First-principles data

formula & space group & case & method & remark & result & experimental value \\
\hline
C$_{12}$H$_{14}$MoO$_{3}$Si & P$\bar{1}$ & - & r2SCAN+rVV10 & - & mean atoms-in-molecules (AIM) charge on Mo 1.31 e; mean atoms-in-molecules (AIM) charge on H 0.06 e; mean atoms-in-molecules (AIM) charge on Si 2.93 e; mean atoms-in-molecules (AIM) charge on C -0.11 e; mean atoms-in-molecules (AIM) charge on O -1.23 e & - \\
Pt1 S1 Se1 & R3m & (11$\bar{2}$0)-oriented surface & r2SCAN+D4 & - & surface energy γ 1.3 J/m2 & - \\
Cu1 Pt1 Sc1 Y1 & Amm2 & - & r2SCAN & - & imaginary dielectric function ε$_{2}$ (interband only) at 3 eV 8.8; imaginary dielectric function ε$_{2}$ (interband only) at 5 eV 7.2 & - \\
LaAgW2O8 & I-4 & +1% uniaxial strain along [110] & PBEsol & - & calculated min. direct gap 2.744 eV & - \\
Al1 N3 Sc4 & P6$_{3}$/mmc & - & r2SCAN & - & formation energy -1.7 eV/atom & - \\
amorphous arsenic-selenium-sulfur (32 at.% As, 5 at.% Se and 63 at.% S) & - & - & r2SCAN & a learned potential made the glass & low-frequency dielectric constant 9.122 & - \\
Br6 K1 Tl3 & P2$_{1}$/c & - & r2SCAN+rVV10 shifted to the HSE06 gap & - & refractive index in the long-wavelength limit 2.11; high-frequency dielectric constant 4.45; index of refraction at 589 nm 2.32; Δn(λ → ∞) 0.095; birefringence at 589 nm 0.249; E$_{onset}$ (direct absorption, α = 1/μm) 2.31 eV & - \\
Mo1 Si2 W3 & Fmm2 & under uniaxial strain of -2% in the [100] direction & CHGNet 0.3.0 (machine-learned potential) & - & E$_{strained}$ − E$_{unstrained}$ 2.007 meV/atom; stress along the uniaxial loading direction (positive for tension) -2.022 GPa & - \\
Cd5 S4 Te1 & I$\bar{4}$m2 & - & DD-RSH-CAM & - & calculated DD-RSH-CAM band gap 1.70 eV & CdS0.8Te0.2 (alloy, wurtzite, P63mc): optical gap 2.0 eV (film, direct allowed transition, optical transmission) \\
GdAu3Al7 & R-3c & - & r2SCAN & metallic, and in good metals electrons carry most of the heat & bulk modulus divided by modulus of rigidity 1.60; longitudinal speed of sound 5.12 km s⁻¹; v$_{t}$ 2.99 km s⁻¹; mean sound speed 3.31 km s⁻¹; Debye temperature 377 K; minimum lattice thermal conductivity κ$_{min}$ 0.90 W/m·K & - \\
CsBH4 & P42/nmc & - & r2SCAN & - & electron effective mass in the ab plane 0.64 m₀; c-axis electron effective mass 0.70 m₀ & - \\
In5As3S3 & Pmm2 & - & HSE06 + spin-orbit coupling & - & undoped Seebeck coefficient at 600 K -300 μV K⁻¹; undoped Seebeck coefficient at 900 K -203 μV K⁻¹ & - \\
Cs3AuBr2 & I4/mmm & on the lattice of Cs3AuI2 & HSE06 & - & wavenumber of the lowest-lying optical phonon at the Brillouin zone centre (negative if imaginary) 19.68 1/cm & - \\
Mg2ZnN2 & C2/m & - & r2SCAN & - & average electron effective mass 0.21 m₀ & - \\
GaAlAsSb & P3m1 & at 2 GPa & PBEsol & - & atomic volume 25 Å³/atom & - \\
L12 tantalum trialuminide & - & - & HISS+SOC & without LO-TO splitting & ω$_{max}$(Γ) 346 1/cm & - \\
LaNiSi2 & Cmcm & - & r2SCAN & - & magnetic moment 0.0 μ_B/atom & - \\
Br6 Mg2 Ni1 & C2/m & tellurium dopant on a bromine site (next to 2 Mg and 1 Ni), 1 out of 18 & r2SCAN+rVV10 & - & unit-cell parameter a 14.33 angstrom; b lattice parameter 3.779 angstrom; c-axis length 8.914 angstrom; average distance from the impurity site to the 3 nearest atoms 2.741 angstrom; change in average atomic volume 1.647 % & - \\
C$_{8}$H$_{13}$CuN$_{5}$O$_{7}$ & P$\bar{1}$ & - & r2SCAN+rVV10 & - & formation energy -0.5 eV/atom & - \\
Y2Ag & Cmcm & - & r2SCAN & - & number of electrons in occupied 4d states per Y atom 2.1; occupied Y 4d band center relative to the Fermi level -1.20 eV; number of electrons in occupied 4d states per Ag atom 9.7; occupied Ag 4d band center relative to the Fermi level -5.14 eV & - \\
In11 La5 Ni6 & Cmmm & (100)-oriented surface, top layer LaIn$_{5}$, then Ni & r2SCAN & - & workfunction 3.7 eV & - \\
junction between ZnSe$_{1-x}$Te$_{x}$ (x = 0.6875) and In$_{x}$Al$_{1-x}$As (x = 0.75) (substrate: ZnSe$_{0.3125}$Te$_{0.6875}$(110)) & - & - & HSE06 + spin-orbit coupling & - & VBO (ZnSe$_{0.3125}$Te$_{0.6875}$ − In$_{0.75}$Al$_{0.25}$As) -0.165 eV; calculated band gap E$_{g}$ of ZnSe$_{0.3125}$Te$_{0.6875}$ 1.864 eV; calculated band gap E$_{g}$ of In$_{0.75}$Al$_{0.25}$As 0.870 eV & - \\
Pd8 Sb1 Ti2 & C2/m & - & r2SCAN & - & density of states at the Fermi energy 0.55 per eV per atom & - \\
Np1 O12 Rb2 U3 & C2/m & - & r2SCAN+U & - & NN Np–O separation 1.94 angstrom; NN U–O separation 1.98 angstrom; NN Rb–O separation 3.08 angstrom & - \\
V2Ta3Mo2C7 & R3m & - & r2SCAN & - & formation energy -0.4 eV/atom & - \\
C2 Ge1 Si1 Ta4 & P$\bar{6}$m2 & - & PET-OMat-S (machine-learned potential) & - & formation energy -0.5 eV/atom & - \\
As2 Ba2 O8 Sr1 & R$\bar{3}$m & electrons & r2SCAN + spin-orbit coupling & - & largest ratio of power factor to scattering time at 300 K 2.7 ×10¹⁰ W/(m K² s); largest ratio of power factor to scattering time at 600 K 7.4 ×10¹⁰ W/(m K² s); largest ratio of power factor to scattering time at 900 K 13 ×10¹⁰ W/(m K² s) & - \\
a-In$_{2}$O$_{3}$ & - & carbon dopant on an oxygen site & HSE06 & this method missed its lab check; a learned potential made the glass & standard deviation over sites of the vertical charge transition level above the VBM, charge -2 to -1 0.27 eV & - \\
InP(100) on cubic CdS(100), coincidence cell 2 & - & - & r2SCAN+rVV10 & this method missed its lab check & CBO (InP − CdS) 0.05 eV & the interface of CdS with InP: conduction band offset 0.56 eV (InP's edge is the higher) \\
Cr1 Pt5 & Cmmm & - & r2SCAN & - & total DOS at the Fermi energy calculated with SOC 1.20 per eV per atom; E$_{coh}$ (SOC) 5.10 eV/atom & - \\
N3 Ta1 Zr1 & Pnma & - & r2SCAN & - & crystallographic density D$_{x}$ 9.83 g/cc; energy relative to the most stable decomposition products 75 meV/atom; atomisation energy per atom 7.05 eV/atom; density of states at the Fermi level 0.08 per eV per atom & - \\
BaNiCuAs2 & I-4m2 & - & r2SCAN & - & electric field gradient (EFG) V$_{zz}$ at barium nuclei -2.50 ×10²¹ V/m²; Ba-site field-gradient asymmetry parameter 0.00; magnitude of the Ba quadrupole coupling constant 14.3 MHz; highest ν$_{NQR}$(Ba) 7.13 MHz; electric field gradient (EFG) V$_{zz}$ at nickel nuclei 0.98 ×10²¹ V/m²; Ni-site field-gradient asymmetry parameter 0.00 & - \\